DFT results

YAuGa3 (I-4m2) | r²SCAN | calculated band gap with spin-orbit coupling 0.00 eV
MgO (#225), (100) face, MgO-terminated, with MgO beneath | r²SCAN | surface energy 1.09 J/m2; vs expt.: surface energy = 1.2 J/m² (NaCl structure, (100) face, cleavage)
GaSc6P2Se3 (#12) | r²SCAN | elastic constant (C46) -10.7 GPa
Rb2BaSn2Te4 (C2/m) | r2SCAN+rVV10 | nearest neighbours (Sn–Te) 2.85 Å | nearest neighbours (Ba–Te) 3.42 Å | nearest neighbours (Rb–Sn) 3.69 Å
CuHoCaSe3 (#63) | r²SCAN | quadrupole coupling size (Cu) 6.23 MHz | highest NQR line (Cu) 3.17 MHz
IrRhFe3 (#63) | r²SCAN | site moments (Rh) 1.11 μB | site moments (Ir) 0.98 μB
Ca(OH)Cl (P63mc) | r²SCAN | strongest Raman line 3746 cm-1 | strongest Raman line percent of area 38 | strongest Raman line efficiency 55 ×10⁻⁹ per cm per sr | total Raman efficiency 150 ×10⁻⁹ per cm per sr | mean electronic permittivity 2.77
MnCa4N4 (#62) | r²SCAN | distance to the next valence band of its spin 0.00 eV